{"formula": "La2Rh5Sb2", "sg": "P4/mmm", "xc": "r2SCAN", "E_form [eV per atom]": -0.6}
{"formula": "Pd7ZnP2", "sg": "I4/mmm", "xc": "r2SCAN", "E_form [eV per atom]": -0.5}
{"formula": "Ba8NiAu2", "sg": "C2/m", "xc": "r2SCAN", "E_form [eV per atom]": -0.3}
{"formula": "LaMoBO6", "sg": "P2_1, No. 4", "xc": "r2SCAN", "E_form [eV per atom]": -2.8}
{"formula": "Sr15SiO16", "sg": "R3m, No. 160", "xc": "r2SCAN", "E_form [eV per atom]": -2.9}
{"formula": "VWMn4", "sg": "P-3m1, No. 164", "xc": "PBEsol", "E_form [eV per atom]": -0.1}
{"formula": "CrMn2Cu", "sg": "Fm-3m, No. 225", "xc": "PBEsol", "remark": "doubtful", "E_form [eV per atom]": 0.2}
{"formula": "ordered SnTe0.25S0.75", "sg": "Pm, No. 6", "xc": "r²SCAN+rVV10", "E_form [eV per atom]": -0.4}
{"formula": "Zr4RhN2", "sg": "Cmcm", "xc": "r2SCAN", "E_form [eV per atom]": -1.4}
{"formula": "Hf2Zr4In3C3", "sg": "C2/c, No. 15", "xc": "r2SCAN", "E_form [eV per atom]": -0.8}
{"formula": "VW4Ge3", "sg": "I4/mcm, No. 140", "xc": "PBEsol", "E_form [eV per atom]": 0.0}
{"formula": "Pb2BrF3", "sg": "C2/m, No. 12", "xc": "r2SCAN", "E_form [eV per atom]": -2.2}
{"formula": "Zr4FeAl2O", "sg": "P-3m1, No. 164", "xc": "r2SCAN", "E_form [eV per atom]": -0.7}
{"formula": "Ce2RhN3", "sg": "Immm, No. 71", "xc": "r2SCAN", "E_form [eV per atom]": -1.3}
{"formula": "Hf3SiC", "sg": "Cmcm, No. 63", "xc": "HSE06", "remark": "doubtful: it includes the strain energy of another functional's geometry", "E_form [eV per atom]": -0.9}
{"formula": "Ti3GeN", "sg": "Cmcm, No. 63", "xc": "r²SCAN+rVV10", "E_form [eV per atom]": -1.3}